Calculated properties

When EuMg₅As₄ (europium magnesium arsenide) (P3̄m1) is calculated with r2SCAN, the formation energy is -1.0 eV per atom.
When LaYPd₄Sn₂ intermetallic (R3̄m) is calculated with r2SCAN, the formation energy is -0.9 eV per atom.
When RaUAs₂ (radium uranium arsenide) (R3̄m) is calculated with r2SCAN+rVV10, the formation energy is -1.1 eV per atom.
We ran r2SCAN+rVV10 on K₂Hf₄Ta₂N₉ (potassium hafnium tantalum nitride) (C2/m) and found that its formation energy is -1.5 eV per atom.
When NbIrCuGa (F-43m) is calculated with r2SCAN, the formation energy is -0.4 eV per atom.
When NbCoLaCaO₆ (Pc) is calculated with r2SCAN+U, the formation energy is -3.0 eV per atom.
When RbH₃As₄O₁₂ (P1) is calculated with r2SCAN, the formation energy is -1.3 eV per atom.
When Y₂La₄Si₃Se₃ (C2/m) is calculated with r2SCAN, the formation energy is -1.5 eV per atom.